Simulation summary

| Formula | Symmetry | Functional | Result |
|---|---|---|---|
| RbNaS | P4/nmm | PBEsol | unit cell volume 163.1 Å³; number of formula units Z 2 |
| TaV2Ge6 | C222 | PET-OMat-S (machine-learned potential) | unit cell volume 277.6 Å³; number of atoms in the cell 18 |
| EuPtSi | P213 | PBE | unit cell volume (Z = 4) 267.0 Å³ |
| MgCuO2 | P-6m2 | SevenNet-0 (machine-learned potential) | unit cell volume 45.14 Å³; number of atoms in the cell 4 |
| Ga2SbBi | I-42d | r2SCAN-L | unit cell volume 492.4 Å³; number of atoms in the cell 16; volume per atom 30.77 Å³ |
| CuBiO2 | Pnma | MACE-MPA-0 (machine-learned potential) | unit cell volume 240.5 Å³; number of atoms in the cell 16; volume per atom 15.03 Å³ |
| Hf5Mn4Cu | P4/mmm | PBEsol | unit cell volume (10 atoms) 154.1 Å³; volume per atom 15.41 Å³ |
| ZrTi2VSi4 | Pmmm | PBEsol | unit cell volume (8 atoms) 117.0 Å³ |